Calculated properties

CrIn$_2$S$_6$Zr$_2$ in C2/m; HSE06; high-frequency relative permittivity 9.50; optical index n 3.08; linear birefringence 0.289; sub-bandgap reflectance 0.260; electronic polarizability 46.1 Å³ per formula unit
AuNi$_5$ in P4/mmm; HSE06 (remark: doubtful); formation energy per atom -0.02 eV atom⁻¹
Mg3NiO4 in Pm-3m; r2SCAN+U; B/G ratio 1.36; longitudinal speed of sound 8.89 km s⁻¹; transverse wave speed c$_T$ 5.42 km s⁻¹; Debye-averaged speed of sound 5.99 km s⁻¹; characteristic Debye temperature Θ 849 K; κ$_L$,min 2.5 W/mK
La3Y2LuO9 in P3m1; PBEsol; effective mass of electrons 2.06 mₑ
Ba2PdAg in P4/mmm; r2SCAN; V/N 31.2 Å^3/atom
NaS$_2$Sc in P6$_3$/mmc; HSE06; calculated min. direct gap 3.480 eV
cubic CaF$_2$, hole transport; HSE06 + spin-orbit coupling; S at carrier concentration 1e+18 cm⁻³ and T = 900 K 915 μV/K; S at carrier concentration 1e+19 cm⁻³ and T = 900 K 717 μV/K; S at carrier concentration 1e+20 cm⁻³ and T = 900 K 519 μV/K; S at carrier concentration 1e+21 cm⁻³ and T = 900 K 324 μV/K
Pb$_7$SeTe$_6$ in I4/mmm, neutral tellurium vacancy (VTe) (site 3 of 3), 28-atom cell, from the pure elements; WC (remark: doubtful: it includes the strain energy of another functional's geometry); defect formation enthalpy ΔH$_f$ 2.10 eV